Crystal & Space group & Functional & Result \\
\hline
Gd$_3$Sn$_7$ & Cmmm & DFT-r2SCAN & unit cell volume (Z = 2) 527.6 Å³; volume per atom 26.38 Å³ \\
PtAuGa & P63/mmc & MACE-MPA-0 (machine-learned potential) & unit cell volume 97.49 Å³; number of formula units Z 2 \\